Simulation summary

Calculations on holes in Y3MgAlS7 in P63 with r2SCAN+SOC yield an absolute Seebeck coefficient S(T = 900 K) at doping level N = 1e+18 cm⁻³ of 686 μV K⁻¹, an absolute Seebeck coefficient S(T = 900 K) at doping level N = 1e+19 cm⁻³ of 488 μV K⁻¹, an absolute Seebeck coefficient S(T = 900 K) at doping level N = 1e+20 cm⁻³ of 294 μV K⁻¹ and an absolute Seebeck coefficient S(T = 900 K) at doping level N = 1e+21 cm⁻³ of 117 μV K⁻¹. Calculations on electrons in DyCuGe in P63mc with r2SCAN+SOC (remark: The undoped crystal's own electrons and holes change the coefficient by 10 μV/K or more up to 10²¹ per cm³ at 300 K, up to 10²¹ at 600 K and up to 10²¹ at 900 K, and the second set's often at heavier doping and lower temperature too. Those values hang on the overlap, and on giving electrons and holes the same relaxation time. r2SCAN can close a real gap. In the DFT code and without spin-orbit coupling, HSE06 gives these bands no gap) yield an absolute Seebeck coefficient S(T = 900 K) at doping level N = 1e+18 cm⁻³ of -29 μV K⁻¹, an absolute Seebeck coefficient S(T = 900 K) at doping level N = 1e+19 cm⁻³ of -29 μV K⁻¹, an absolute Seebeck coefficient S(T = 900 K) at doping level N = 1e+20 cm⁻³ of -31 μV K⁻¹ and an absolute Seebeck coefficient S(T = 900 K) at doping level N = 1e+21 cm⁻³ of -41 μV K⁻¹. Calculations on negative charge carriers (e⁻) in monoclinic BiAsSe3 in P21/m, No. 11 with HSE06+SOC yield an absolute Seebeck coefficient S(T = 900 K) at doping level N = 1e+19 cm⁻³ of -98 μV K⁻¹, an absolute Seebeck coefficient S(T = 900 K) at doping level N = 1e+20 cm⁻³ of -208 μV K⁻¹ and an absolute Seebeck coefficient S(T = 900 K) at doping level N = 1e+21 cm⁻³ of -70 μV K⁻¹. Calculations on negative charge carriers (e⁻) in CuPt-ordered In0.5Ga0.5P with r2SCAN+SOC yield an absolute Seebeck coefficient S(T = 900 K) at doping level N = 1e+18 cm⁻³ of -406 μV K⁻¹, an absolute Seebeck coefficient S(T = 900 K) at doping level N = 1e+19 cm⁻³ of -230 μV K⁻¹ and an absolute Seebeck coefficient S(T = 900 K) at doping level N = 1e+20 cm⁻³ of -144 μV K⁻¹.